{"formula": "PaFeAl₂", "sg": "Cmcm, #63", "xc": "r²SCAN, at 300 K with vibrations", "r2SCAN volume at room temperature including vibrational effects [Å³ per atom]": 17.34}